Ti₈Ru₆CuAg (Fmm2) | PBEsol | volume of the unit cell: 921.7 Å³ | number of formula units Z: 4
ScAgSe₂ (P2₁2₁2₁) | optPBE-vdW | cell volume: 366.6 Å³ | number of formula units Z: 4
cubic CaZrO₃ (Pm-3m) | rigid-ion Morse (force field) | conventional cell volume (5 atoms): 70.15 Å³
Ag₄HfS₄ (I-42m) | PBE | unit cell volume: 425.7 Å³ | number of atoms in the cell: 18
NaN3 (R-3m) | WC | cell volume V (hexagonal axes, Z = 3): 179.4 Å³
SnCdTe₂ (P-4m2) | PBEsol | cell volume: 157.1 Å³ | number of formula units Z: 1
hexagonal WSi₂ (P6₂22) | WC | conventional cell volume (9 atoms): 121.2 Å³ | volume per atom: 13.47 Å³
(NS₂Cl₄)₂(SO₄) (P1) | r2SCAN+D3 | conventional cell volume (19 atoms): 412.9 Å³
NaAlSi₂As₄ (I-4) | r2SCAN | volume of the conventional unit cell (16 atoms): 371.5 Å³
AgCuAl₂ (R3m) | PBEsol | volume of the unit cell (hexagonal axes): 179.6 Å³ | number of atoms in the cell: 12
K4CrAgP2 (Pmma) | r2SCAN+rVV10 | volume of the unit cell: 442.9 Å³ | number of formula units Z: 2
ScSeS (Immm) | PBE | unit cell volume: 244.0 Å³ | number of formula units Z: 4